According to r2SCAN meta-GGA, orthorhombic Ca6Cu2Al (#71) has an energy of formation of -0.09 eV per atom. According to DFT (PBEsol), rhombohedral Mg2Zn5Se2Te5 (#160) has an energy of formation of -0.59 eV per atom.